Simulation summary

C12H12N10O10S2Zn in P-1
functional: r2SCAN and r2SCAN+rVV10
highest infrared-active longitudinal optical mode frequency: 3273 cm⁻¹

PbB4O7 in #31
functional: r2SCAN
highest infrared-active longitudinal optical mode frequency: 1333 cm⁻¹

Li2BeCl4 in #62
functional: r2SCAN
highest infrared-active longitudinal optical mode frequency: 641 cm⁻¹

lithium gallosilicate bromide sodalite (Li4Ga3Si3O12Br)
functional: r2SCAN
highest infrared-active longitudinal optical mode frequency: 1010 cm⁻¹